{"compound": "Ag2SeO4", "space_group": "Fddd", "method": "r2SCAN", "cell volume [Å³]": 825.3, "number of formula units Z": 8}
{"compound": "LiK2BiI6", "space_group": "R3", "method": "PBEsol", "unit cell volume (hexagonal axes) [Å³]": 1201, "number of formula units Z": 3}
{"compound": "Cs3MoF6", "space_group": "P21/c", "method": "PBE", "volume of the conventional unit cell [Å³]": 466.2, "number of formula units Z": 2, "volume per atom [Å³]": 23.31}
{"compound": "B19 NbPt", "method": "r2SCAN", "unit cell volume (4 atoms) [Å³]": 64.88}
{"compound": "TaNb3Ni8Cu4", "space_group": "Fmm2", "method": "r2SCAN", "unit cell volume [Å³]": 792.5, "number of formula units Z": 4}
{"compound": "KS", "space_group": "Immm", "method": "PET-OMat-S+D3(BJ) (machine-learned potential)", "unit cell volume (8 atoms) [Å³]": 253.5, "volume per atom [Å³]": 31.69}
{"compound": "zincblende AlP", "space_group": "F-43m", "method": "PBE+D3", "unit cell volume [Å³]": 164.2, "number of atoms in the cell": 8}
{"compound": "Co2AlSi", "space_group": "Fm-3m", "method": "r2SCAN", "unit cell volume [Å³]": 172.8, "number of atoms in the cell": 16, "volume per atom [Å³]": 10.80}